First-principles data

GGA-PBEsol run on As2 Ga3 In5 P6 [Pm, no. 6], neutral gallium-on-indium antisite defect (site 2 of 5), 32-atom supercell, referenced to the pure elements finished: defect formation energy = -0.24 eV
r²SCAN+U run on Mn3 O8 P2 [P21/c, no. 14], neutral vacancy on the manganese sublattice, Wyckoff position 2a at (0, 0, 0), Mn-rich limit finished: defect formation energy = 5.20 eV
r²SCAN run on Al4 Ca2 Ga3 In1 [P-4m2, no. 115], neutral vacancy on the gallium sublattice (4-fold site), 40-atom supercell, referenced to the pure elements finished: defect formation energy = 0.73 eV
LDA run on Ge1 S1 [Amm2, no. 38], neutral germanium-on-sulfur antisite defect (4-fold site), 24-atom supercell, Ge-rich conditions (remark: doubtful: it includes the strain energy of another functional's geometry) finished: defect formation energy = 1.60 eV
vdW-DF-cx run on O9 Sr3 Ta2 Ti1 [P-3m1, no. 164], neutral vacancy on the oxygen sublattice (next to 1 Ta and 1 Ti), 30-atom supercell, referenced to the pure elements (remark: doubtful: it includes the strain energy of another functional's geometry) finished: defect formation energy = 6.87 eV
PET-OMAD-S (machine-learned potential) run on Ni2 Pd1 Sn4 [R-3m, no. 166], neutral native tin interstitial, 28-atom supercell, referenced to the pure elements finished: defect formation energy = 1.14 eV
r²SCAN run on Ba1 Sr3 Zn2 [C2/m, no. 12], neutral vacancy on the strontium sublattice (site 3 of 3), 36-atom supercell, referenced to the pure elements finished: defect formation energy = 1.17 eV
r²SCAN run on Hf1 Lu7 O48 Sb1 W11 [P1, no. 1], neutral vacancy on the oxygen sublattice, O-rich growth conditions finished: defect formation energy = 2.14 eV